Simulation summary

[r2SCAN + SOC] BaAs2F8 (C2/m), electrons as charge carriers: Seebeck coefficient at 300 K (doping 1e+18 per cm³) = -642 μV/K, Seebeck coefficient at 300 K (doping 1e+19 per cm³) = -444 μV/K, Seebeck coefficient at 300 K (doping 1e+20 per cm³) = -251 μV/K, Seebeck coefficient at 300 K (doping 1e+21 per cm³) = -82 μV/K